Formula & Theory & Cell volume V (hexagonal axes, Z = 3) [Å³] & Volume per atom [Å³] \\
\hline
α-dibismuth tritelluride & r2SCAN meta-GGA & 548.2 & 36.55 \\